Computed values

Task: estimate the r2SCAN+rVV10 result for orthorhombic AgCd2InSe4 (Pmn21).
Answer: total magnetic moment 0.00 μB per formula unit

Q: What does r2SCANh give for triclinic Li3B13N14 (P1)?
A: The total magnetic moment is 0.00 μB per formula unit.

Task: estimate the r²SCAN result for ZnBe4O5 (Imm2).
Answer: total magnetic moment 0.00 μB per formula unit

Q: What does r²SCAN give for cubic Tc3As7 (Im-3m)?
A: The total magnetic moment is 0.00 μB per formula unit.

Task: estimate the HSE result for tetragonal CaScNTe (P4/nmm).
Answer: total magnetic moment 0.00 μB per formula unit

Task: estimate the r²SCAN result for tetragonal LaTiRh (P4/nmm).
Answer: total magnetic moment 0.00 μB per formula unit

Task: estimate the WC result for tetragonal V2Pd5Pt (I4/mmm) (remark: not the ground state).
Answer: total magnetic moment 2.42 μB per formula unit

Q: What does r²SCAN give for monoclinic LaAlN2 (C2/c)?
A: The total magnetic moment is 0.00 μB per formula unit.